Calculated properties

Q: What does r²SCAN give for MnCoAl2(112) (I4/mmm)?
A: The surface energy σ is 1.71 J/m2.

Q: What does r²SCAN give for RuRhZnSn(110) (F-43m) (outermost layer RuRhZnSn, subsurface RuRhZnSn)?
A: The surface energy σ is 1.70 J/m2.

Q: What does r²SCAN+rVV10 give for CdAl2Se4(210) (Fd-3m)?
A: The surface energy σ is 0.66 J/m2.

Q: What does r²SCAN give for KTiPSe5(110) (C2/m) (13.5 Å thick film)?
A: The surface energy σ is 0.32 J/m2.

Q: What does r²SCAN+rVV10 give for the (010) surface of Ag2CdSnS4 (Pc) (ending in AgCdS2 over SnS)?
A: The surface energy σ is 0.39 J/m2.

Q: What does PBEsol give for HfTiSi4(110) (F222) (6.3 Å thick film)?
A: The surface energy σ is 2.37 J/m2.

Q: What does r²SCAN+rVV10 give for NaLu6Sn2N9(2-1-12) (P-31m)?
A: The surface energy σ is 1.36 J/m2.

Task: estimate the r²SCAN result for InGaSnO5(20-3) (P2/m) (remark: may be polar).
Answer: surface energy σ 1.07 J/m2

Task: estimate the r²SCAN result for the (10-10) surface of InO (P63/mmc).
Answer: surface energy σ 0.61 J/m2